First-principles data

Q: What does r2SCAN+rVV10 give for Mn3O18Sc2Te3 (R32)?
A: The unit-cell volume (hexagonal axes) is 885.3 Å³, the number of atoms in the cell is 78 and the volume per atom is 11.35 Å³.

Q: What does PET-OMat-S (machine-learned potential) give for InGaPAs (P3m1)?
A: The cell volume (4 atoms) is 100.6 Å³ and the volume per atom is 25.14 Å³.

Q: What does MACE-MPA-0 (machine-learned potential) give for GeO8Si3 (P321)?
A: The cell volume V is 402.0 Å³ and the number of formula units Z is 2.

Q: What does MACE-MPA-0 (machine-learned potential) give for iridium platinum palladium silicide (IrPt2PdSi4) (Pm)?
A: The cell volume V (Z = 1) is 119.7 Å³.